Simulation summary

Task: estimate the PBEsol+DMFT result for MoW3 [#223].
Answer: electronic heat capacity coefficient γ 2.900 mJ/(mol K²)

Q: What does PBEsol+DMFT give for the (001) face of CuSbTi [#139] (thickness t = 20.1 Å)?
A: The electronic heat capacity coefficient γ is 6.612 mJ/(mol K²).

Q: What does PBEsol+DMFT give for Ag3Al3TiW [#47]?
A: The electronic heat capacity coefficient γ is 14.616 mJ/(mol K²).

Task: estimate the PBEsol+DMFT result for AlNb2W12 [#87].
Answer: electronic heat capacity coefficient γ 18.41 mJ/(mol K²)

Task: estimate the PBEsol+DMFT result for CoGeSTe [#8].
Answer: electronic heat capacity coefficient γ 6.644 mJ/(mol K²)

Q: What does PBEsol+DMFT give for Cr3GaC [Cmcm]?
A: The electronic heat capacity coefficient γ is 17.870 mJ/(mol K²).

Q: What does PBEsol+DMFT give for La2NiP2 [#139] (-1.5% biaxial strain parallel to (100))?
A: The electronic heat capacity coefficient γ is 4.270 mJ/(mol K²).

Task: estimate the PBEsol+DMFT result for SiTi2 [#140].
Answer: electronic heat capacity coefficient γ 4.137 mJ/(mol K²)